With PET-OMat-S (machine-learned potential), we obtain for La2Al2SeS3 (Pm, no. 6) (remark: doubtful: the cell and its end members may not have kept one structure) an energy of mixing from LaAlSe2 and LaAlS2 in the Pmn21 structure of 7.279 meV/atom.